Computed values

1. purple plague (AuAl2): LDA conventional cell volume (Z = 4) 211.1 Å³
2. GaAl2AsSb2 (space group No. 119): r2SCAN conventional cell volume (12 atoms) 323.4 Å³, volume per atom 26.95 Å³
3. RbTl3V2O7 (space group P3m1): r2SCAN conventional cell volume (Z = 1) 240.8 Å³
4. Ta2S5 (tantalum sulfide) (space group No. 12): SevenNet-l3i5 (machine-learned potential) conventional cell volume (Z = 2) 359.7 Å³